WAl2 [P6422] by DFT-r2SCAN => states at Fermi level with spin-orbit coupling 0.66 per eV per atom, cohesive energy with spin-orbit coupling 4.95 eV/atom